DFT results

- Ti₃C₂N [No. 139]: r2SCAN+rVV10+SOC mean density of states in a window of roughly ±0.2 eV centred on EF 0.248 states/eV per atom